Calculated properties

According to r2SCAN, orthorhombic TiPd2In2 [Pmmn, No. 59] has a R(450 nm) of 51 %, a R(550 nm) of 54 %, a R(633 nm) of 57 % and a R(650 nm) of 57 %.
At the r2SCAN level, Ca2CuGa [P21/m] shows a R(450 nm) of 57 %, a R(550 nm) of 61 %, a R(633 nm) of 66 % and a R(650 nm) of 67 %.
At the r2SCAN level, tetragonal LaNi9Ge4 [I4/mcm, No. 140] shows a R(450 nm) of 44 %, a R(550 nm) of 51 %, a R(633 nm) of 54 % and a R(650 nm) of 54 %.
According to r2SCAN, monoclinic Sr2Cu3Si2 [C2/m, No. 12] has a R(450 nm) of 42 %, a R(550 nm) of 49 %, a R(633 nm) of 49 % and a R(650 nm) of 49 %.
According to r2SCAN, MgZn2-type CsNa2 has a R(450 nm) of 72 %, a R(550 nm) of 72 %, a R(633 nm) of 75 % and a R(650 nm) of 75 %.